DFT results

Calculations on Ca2FeN2 (C2/m) with r2SCAN and HSE06 yield an ε_inf of 6.40, a lattice contribution to the permittivity ε_latt of 8.99, a RI of 2.53, a birefringence Δn of 0.265, an electronic zero-frequency reflectivity R(0) of 0.188 and an αe of 12.0 Å³ per formula unit.
Calculations on NiTa2O6 (P42/mnm) with PBEsol+U yield an ε_inf of 5.66, a lattice contribution to the permittivity ε_latt of 25.0, a RI of 2.38, a birefringence Δn of 0.113, an electronic zero-frequency reflectivity R(0) of 0.166 and an αe of 14.8 Å³ per formula unit.
Calculations on BaMn2O(PO4)2 (C2) with HSE06 hybrid DFT yield an ε_inf of 3.17, a RI of 1.78, a birefringence Δn of 0.147, an electronic zero-frequency reflectivity R(0) of 0.079 and an αe of 18.7 Å³ per formula unit.
With r2SCAN0, we obtain for cubic double perovskite Sr2AlTaO6 an ε_inf of 3.69, a lowest zone-center optical phonon frequency of 65 1/cm and a highest Γ-point phonon frequency including LO–TO splitting of 901 1/cm.
With r2SCAN and HSE06, we obtain for AuRu(PO4)2 (P-1) an ε_inf of 4.43, a lattice contribution to the permittivity ε_latt of 4.59, a RI of 2.10, a birefringence Δn of 0.304, an electronic zero-frequency reflectivity R(0) of 0.126 and an αe of 19.5 Å³ per formula unit.
With HSE06 hybrid DFT, we obtain for LiNbO3-type FeScO3 an ε_inf of 4.93, a RI of 2.22, a birefringence Δn of 0.066, an electronic zero-frequency reflectivity R(0) of 0.144 and an αe of 7.37 Å³ per formula unit.
With HSE06 hybrid DFT, we obtain for Co3Sb4O6F6 (R3, rhombohedral) an ε_inf of 3.41, a RI of 1.85, a birefringence Δn of 0.001, an electronic zero-frequency reflectivity R(0) of 0.089 and an αe of 29.1 Å³ per formula unit.
Calculations on CuCd2(PO4)2 (P-1, triclinic) with HSE06 hybrid DFT yield an ε_inf of 2.99, a RI of 1.73, a birefringence Δn of 0.097, an electronic zero-frequency reflectivity R(0) of 0.072 and an αe of 15.7 Å³ per formula unit.